First-principles data

[r²SCAN] NaAlP2S6 in Fdd2, at 300 K: median mean free path of heat carriers = 28 nm, median group velocity of heat-carrying phonons = 2.5 km/s, median lifetime of the phonons responsible for heat conduction = 9.5 ps
[r²SCAN] AuAlWO6 in P2/c, monoclinic: mass per unit volume = 7.27 g/cm3, energy relative to competing phases = 71 meV atom⁻¹, cohesion energy = 5.47 eV/atom
[r²SCAN] NiIrSn4 in P4/mmm: interband ε2 at 0.5 eV = 44, interband ε2 at 0.75 eV = 30, interband ε2 at 1 eV = 25, interband ε2 at 1.25 eV = 25, interband ε2 at 1.5 eV = 20, interband ε2 at 2 eV = 19
[LDA] KCaAs in P4/nmm, tetragonal: calculated smallest direct gap = 1.506 eV
[r²SCAN] La2Pd2Al in Immm, orthorhombic: bare plasma frequency ωpl = 3.79 eV, Fermi-surface rms average of vF = 4.27 ×10⁵ m/s, bulk resistivity × electron mean free path = 15.4 ×10⁻¹⁶ Ω m², minimum plasma frequency = 3.65 eV, maximum plasma frequency = 3.85 eV, ρλ along the most favorable axis = 14.2 ×10⁻¹⁶ Ω m²
[r2SCAN with HSE06 band edges] Cu2Sb/4H-SiC(000-1) interface (remark: this method failed its lab check): n-SBH = 1.88 eV, p-SBH = 1.26 eV
[r²SCAN] La5B2O2N4 in C2/m, monoclinic: density of states at the Fermi level = 0.22 per eV per atom
[HSE06 + spin-orbit coupling] Ba2CaSnS4 in P2/m, electrons: maximum PF/τ at room temperature = 10 ×10¹⁰ W/(m K² s), maximum PF/τ at 600 K = 30 ×10¹⁰ W/(m K² s), maximum PF/τ at 900 K = 55 ×10¹⁰ W/(m K² s)
[PET-OMAD-S (machine-learned potential)] Ta3Mo5 in P-4m2: compression modulus = 232 GPa
[r²SCAN] RhAg3Cu4 in P2/m: atomic volume = 14.0 A^3/atom
[r²SCAN] MnFeZnN in R3m, rhombohedral: interband ε2 at 0.5 eV = 48, interband ε2 at 0.75 eV = 55, interband ε2 at 1 eV = 35, interband ε2 at 1.25 eV = 29, interband ε2 at 1.5 eV = 28, interband ε2 at 2 eV = 18
[r²SCAN] LuScN2 in R-3m, rhombohedral: heat of formation = -2.10 eV/atom